DFT results

formula; symmetry; case; method; remark; result
SnBa2Te3; #15; at 3 GPa; r2SCAN meta-GGA; -; calculated minimum direct energy gap 1.818 eV
CrCs2As2; #72; -; r²SCAN+rVV10; -; volume 35 Å³/atom
Al7Zr6; #166; -; r2SCAN meta-GGA; -; "C11 240 GPa; C12 44.4 GPa; C13 63.3 GPa; C33 218 GPa; C44 89.1 GPa; C14 -3.2 GPa"
Ag2CdSiTe2Se2; C2; N on Se's site, in the growth that favours it most; r²SCAN+rVV10 with HSE06 band edges; -; "defect formation energy at the valence band maximum (q = 0) 3.50 eV; defect formation energy at the valence band maximum (q = -1) 3.63 eV"
SnPdYLi; #216; -; MS2; -; volume 19 Å³/atom
WScO4; #65; -; r²SCAN+U; -; "C11 480 GPa; C12 38.2 GPa; C13 157 GPa; C22 371 GPa; C23 152 GPa; C33 451 GPa"
Ag2Ta4O11; R-3c; holes; r²SCAN + SOC; The holes are so heavy that they may hop rather than move in bands, which the calculation assumes; "thermopower S with 1e+18 carriers/cm³ at 900 K 848 μV/K; thermopower S with 1e+19 carriers/cm³ at 900 K 649 μV/K; thermopower S with 1e+20 carriers/cm³ at 900 K 451 μV/K; thermopower S with 1e+21 carriers/cm³ at 900 K 254 μV/K"
Sc2HfZr3N6; C2/m; -; r2SCAN meta-GGA; -; volume 12 Å³/atom